Task: estimate the r2SCAN result for ordered Sc$_{0.2}$In$_{0.4}$Al$_{0.4}$N (space group R3m, no. 160) (R3m order with 30% unlike pairs).
Answer: energy relative to the R3m ordering with 20% unlike pairs -2.991 meV atom⁻¹